DFT results

DFT-r2SCAN predicts that orthorhombic Nd₂NiB₁₀ (No. 55) has an electronic density of states at the Fermi level N(EF) of 0.16 per eV per atom.